Calculated properties

## Ag2F8NiSn (space group No. 10)
r²SCAN+U results
volume of the conventional unit cell: 179.3 Å³
number of formula units Z: 1
volume per atom: 14.94 Å³

## KLiS (space group No. 187)
BLYP results
volume of the conventional unit cell (3 atoms): 73.22 Å³
volume per atom: 24.41 Å³